Computed values

GGA-PBEsol predicts that W2Si3C5 (space group Imm2) has a unit cell volume of 228.3 Å³ and a number of atoms in the cell of 20.
SevenNet-0 (machine-learned potential) gives ordered ZnS0.5Se0.5 (space group R3m, #160) a cell volume (hexagonal axes) of 262.7 Å³ and a number of atoms in the cell of 12.
GGA-PBEsol predicts that Pb3ZnS4 (space group P-43m, #215) has a volume of the unit cell (Z = 1) of 241.1 Å³ and a volume per atom of 30.14 Å³.
r2SCAN meta-GGA gives Hf3Rh6Zn2Ga (space group Immm, #71) a unit cell volume (24 atoms) of 363.7 Å³.